Simulation summary

Within PET-MAD-S 1.6 (machine-learned potential), Nb5Ti (C2/m, monoclinic) is found to have a volume of the conventional unit cell (Z = 2) of 216.3 Å³. Hf2LaNaO6 (Amm2, orthorhombic) was studied in MACE-MPA-0 (machine-learned potential), where its volume of the conventional unit cell equals 278.9 Å³, its number of atoms in the cell equals 20 and its volume per atom equals 13.94 Å³.